First-principles data

crystal; space group; functional; total magnetic moment [μB/formula unit]
KLi5O3; P2_1/m; r²SCAN+rVV10; 0.00